DFT results

La5InTe4 in I4/m, tetragonal | r²SCAN+rVV10 (remark: 87% if the elements aren't told apart) | proportion of the equilibrium particle surface occupied by the dominant facet type 53 %